First-principles data

At the r2SCAN + spin-orbit coupling level, holes in BaCaGa4O8 (Imm2) shows a Seebeck coefficient at 600 K (doping 1e+18 per cm³) of 780 μV/K, a Seebeck coefficient at 600 K (doping 1e+19 per cm³) of 582 μV/K, a Seebeck coefficient at 600 K (doping 1e+20 per cm³) of 385 μV/K and a Seebeck coefficient at 600 K (doping 1e+21 per cm³) of 197 μV/K.
At the PBEsol level, K2PtO2 (Cmc21, orthorhombic) (remark: doubtful) shows a hole mass (harmonic mean over directions) of 2.114 m_e.
At the PBEsol level, Ag2CdGeSSe3 (Aem2, orthorhombic) shows a calculated band gap of 0.00 eV.
At the r2SCAN level, the (101) facet of YRhGe (Pnma, orthorhombic) (Y2Ge termination above Rh) shows a work function of 2.96 eV.
According to r2SCAN+rVV10, I4/mmm HfH2(101) on R-3m MgB9N(10-11) (remark: this method failed a lab check: work of separation) has a work of separation of 2.87 J/m².
At the HSE06 level, CaY4S4 (C2/m) shows a calculated band gap of 0.00 eV.
According to r2SCAN+rVV10, SrTiO3 (110) deposited on CsS (011) has a work of separation of 0.47 J/m², a shortest distance across of 2.80 Å and an interface dipole of 1.62 eV.
At the r2SCAN+rVV10 with HSE06 band edges level, Pm-3n Nb3Pt(100) on R-3c InF3(10-14) (remark: this method failed a lab check: a barrier's change between two metals on one substrate) shows an electron barrier of 1.16 eV and a hole barrier of 5.28 eV.
At the HSE06+D3 level, Li2MgGeTe4 (I-4, tetragonal) shows a formation energy of -0.68 eV per atom.
According to r2SCAN+rVV10, RbErCdBr6 (P-31c, trigonal) has an electron mass (in the ab plane) of 0.60 m_e and an electron mass (along c) of 3.6 m_e.
According to HSE06, the Si_Al defect (site 2 of 3) in In2Ga3Al3P8 (Pm, monoclinic) (substituted fraction x = 1/6) (remark: doubtful: it includes the strain energy of another functional's geometry) has a substitution energy of 2.24 eV.
According to dielectric-dependent PBE0, a-PrYO3 on a Ge substrate (remark: a learned potential made the glass; this method failed its lab check; 4f levels left out) has a calculated insulator gap of 5.383 eV.